Simulation summary

crystal & space group & method & remark & result \\
\hline
AgInTe2 & Amm2 & MACE-MPA-0 (machine-learned potential) & - & volume of the conventional unit cell 1127 Å³; number of atoms in the cell 32 \\
MgAl10O16 & R3m & HSE06 & - & cell volume (hexagonal axes, 81 atoms) 750.1 Å³ \\
NbCo4Pt & F-43m & r²SCAN & doubtful & unit cell volume (24 atoms) 301.9 Å³ \\
MnAl2 & P4/mmm & HSE03 & doubtful & unit cell volume 53.63 Å³; number of atoms in the cell 3 \\
BaTeS2 & P4mm & r²SCAN & - & unit-cell volume (4 atoms) 114.3 Å³ \\
Ni6ZnPb & P-6m2 & GGA-PBEsol & - & cell volume V (8 atoms) 96.91 Å³; volume per atom 12.11 Å³ \\
K4(PO4)(OH) & P213 & r²SCAN & - & cell volume V (Z = 4) 763.0 Å³; volume per atom 17.34 Å³ \\
In5NAs3Sb & R3m & HSE06 & - & unit cell volume (hexagonal axes) 807.1 Å³; number of formula units Z 3 \\
Ba3NiO4 & R-3c & GGA-PBEsol & - & unit cell volume (hexagonal axes) 855.2 Å³; number of formula units Z 6; volume per atom 17.82 Å³ \\
NiGeAs & F-43m & SevenNet-0 (machine-learned potential) & - & conventional cell volume 196.6 Å³; number of atoms in the cell 12 \\
SrAg2In5 & Immm & r²SCAN & - & unit-cell volume 402.4 Å³; number of formula units Z 2; volume per atom 25.15 Å³ \\
BaAgSi & P63/mmc & BLYP & - & unit cell volume 182.9 Å³; number of atoms in the cell 6; volume per atom 30.49 Å³ \\
Cu4LiI5 & R-3m & GFN1-xTB (tight binding) & - & unit cell volume (hexagonal axes) 738.0 Å³; number of atoms in the cell 30 \\
LaSnSbO6 & P312 & HSE06 & - & unit cell volume 128.0 Å³; number of atoms in the cell 9 \\
SeO3 & Ama2 & MACE-MPA-0+D3(BJ) (machine-learned potential) & - & unit cell volume (16 atoms) 262.2 Å³; volume per atom 16.38 Å³ \\
Cs2AgAuCl6 & P4/mmm & r²SCAN+rVV10 & - & cell volume V 557.0 Å³; number of formula units Z 2; volume per atom 27.85 Å³ \\
ZrTaGeSn & P3m1 & PET-MAD-S 1.6 (machine-learned potential) & - & unit cell volume 335.0 Å³; number of formula units Z 4; volume per atom 20.94 Å³ \\
delta-gallium(II) selenide & P63mc & MACE-MPA-0+D3(BJ) (machine-learned potential) & - & cell volume V (16 atoms) 395.4 Å³ \\
Sr4MgZnSbAs3 & Cm & HSE06 & - & volume of the conventional unit cell (20 atoms) 587.7 Å³; volume per atom 29.39 Å³ \\
YGaCO & P63mc & r²SCAN & - & unit cell volume (8 atoms) 109.5 Å³ \\
ZrHf5C3N3 & Cm & PET-MAD-S 1.6 (machine-learned potential) & - & unit cell volume 291.8 Å³; number of atoms in the cell 24; volume per atom 12.16 Å³ \\
ZrCd2Sb & I-4m2 & PET-OMAD-S (machine-learned potential) & - & cell volume (Z = 2) 170.2 Å³; volume per atom 21.28 Å³ \\
Zr2CrTi2Mn & Cmcm & GGA-PBEsol & - & unit-cell volume 386.9 Å³; number of formula units Z 4 \\
NiAs-type PtSn & P63/mmc & GGA-PBEsol & - & cell volume (Z = 2) 79.92 Å³ \\